{"compound": "Y2Si2O7", "space_group": "P21/m", "system": "Zr on Y's site", "method": "r2SCAN with HSE06 band edges", "remark": "further charges may be stable", "(0/+1) charge transition level above the VBM [eV]": 5.31, "(0/+1) charge transition level below the CBM [eV]": 1.77, "(-2/0) charge transition level above the VBM [eV]": 6.08, "(-2/0) charge transition level below the CBM [eV]": 0.99, "(-3/-2) charge transition level below the CBM [eV]": 0.52}
{"compound": "silicon-I", "system": "Fe interstitial (Fe_i)", "method": "HSE06", "(0/+1) charge transition level above the VBM [eV]": 0.73, "(0/+1) charge transition level below the CBM [eV]": 0.41, "observed": "Si (Fd-3m): defect level above the valence band = 0.4 eV (single crystal, for Fe, interstitial, donor), defect level below the conduction band = 0.8 eV (for Fe, donor (+/0), interstitial)"}
{"compound": "Mg3HgS4", "space_group": "P-43m", "system": "Hg on Mg's site", "method": "HSE06", "(0/+2) charge transition level above the VBM [eV]": 0.47, "(0/+2) charge transition level below the CBM [eV]": 2.50}
{"compound": "α-calcium hydride", "system": "Sr-on-Ca substitution (SrCa)", "method": "DD-RSH-CAM", "(0/+2) charge transition level above the VBM [eV]": 1.51, "(0/+2) charge transition level below the CBM [eV]": 3.52}
{"compound": "chalcopyrite beryllium silicon nitride", "system": "vanadium-on-Be substitution", "method": "HSE06", "(+2/+3) charge transition level above the VBM [eV]": 0.18, "(+2/+3) charge transition level below the CBM [eV]": 4.69, "(+1/+2) charge transition level above the VBM [eV]": 1.36, "(+1/+2) charge transition level below the CBM [eV]": 3.51, "(0/+1) charge transition level above the VBM [eV]": 3.92, "(0/+1) charge transition level below the CBM [eV]": 0.95}
{"compound": "trigonal BaPdTeO6", "space_group": "P312", "system": "K-on-Ba substitution (KBa)", "method": "r2SCAN with HSE06 band edges", "remark": "further charges may be stable", "(-1/0) charge transition level above the VBM [eV]": 0.63, "(-1/0) charge transition level below the CBM [eV]": 2.69}
{"compound": "triclinic Te2O3F2", "space_group": "P-1", "system": "native Te interstitial (Te_i)", "method": "r2SCAN+rVV10 with HSE06 band edges", "remark": "further charges may be stable", "(-1/0) charge transition level above the VBM [eV]": 3.34, "(-1/0) charge transition level below the CBM [eV]": 1.32, "(-2/-1) charge transition level above the VBM [eV]": 3.68, "(-2/-1) charge transition level below the CBM [eV]": 0.98, "(-4/-2) charge transition level above the VBM [eV]": 3.74, "(-4/-2) charge transition level below the CBM [eV]": 0.91}
{"compound": "TlGeS2", "space_group": "Pnma", "system": "F on S's site, site 4c at 0.01 0.25 0.92", "method": "r2SCAN+rVV10 with HSE06 band edges", "(-1/+1) charge transition level above the VBM [eV]": 1.22, "(-1/+1) charge transition level below the CBM [eV]": 0.89}
{"compound": "orthorhombic Ag3PSe4", "space_group": "Pmn2_1", "system": "F-on-Se substitution (FSe), crystallographic site 4b, atomic coordinates (0.23, 0.64, 0.5)", "method": "DD-RSH-CAM", "(0/+1) charge transition level above the VBM [eV]": 1.66, "(0/+1) charge transition level below the CBM [eV]": 0.02}
{"compound": "monoclinic hafnium pyroarsenate", "space_group": "P2_1/c", "system": "Hf antisite on the As site (HfAs), Wyckoff 4e, x = 0.28, y = 0.69, z = 0.57", "method": "r2SCAN with HSE06 band edges", "(-1/0) charge transition level above the VBM [eV]": 1.79, "(-1/0) charge transition level below the CBM [eV]": 4.46}
{"compound": "MgZnO2", "space_group": "P3m1", "system": "Al on Zn's site", "method": "HSE06", "(0/+1) charge transition level above the VBM [eV]": 3.46, "(0/+1) charge transition level below the CBM [eV]": 0.08}
{"compound": "β-gallium oxide", "system": "C-on-Ga substitution (CGa), crystallographic site 4i, (x, y, z) = (0.09, 0, 0.29)", "method": "HSE06", "remark": "further charges may be stable", "(0/+1) charge transition level above the VBM [eV]": 4.18, "(0/+1) charge transition level below the CBM [eV]": 0.03}
{"compound": "trigonal Li3HoSb2", "space_group": "P-3m1", "system": "Mg-on-Li substitution (MgLi), crystallographic site 2d, x/a = 1/3, y/b = 2/3, z/c = 0.15", "method": "r2SCAN with HSE06 band edges", "remark": "4f levels left out", "(0/+1) charge transition level above the VBM [eV]": 0.13, "(0/+1) charge transition level below the CBM [eV]": 0.01}
{"compound": "beta-germanium diselenide", "space_group": "P2_1/c", "system": "F-on-Se substitution (FSe), Wyckoff 4e, x = 0.23, y = 0.12, z = 0.9", "method": "r2SCAN+rVV10 with HSE06 band edges", "(-1/0) charge transition level above the VBM [eV]": 1.34, "(-1/0) charge transition level below the CBM [eV]": 1.09}
{"compound": "baddeleyite-type hafnium oxide", "system": "As-on-Hf substitution (AsHf)", "method": "r2SCAN with HSE06 band edges", "(-1/+1) charge transition level above the VBM [eV]": 2.16, "(-1/+1) charge transition level below the CBM [eV]": 3.53}
{"compound": "orthorhombic KCuZrSe3", "space_group": "Cmcm", "system": "N-on-Se substitution (NSe), Wyckoff position 8f (0, 0.38, 0.55)", "method": "HSE06", "(-1/0) charge transition level above the VBM [eV]": 0.00, "(-1/0) charge transition level below the CBM [eV]": 1.01}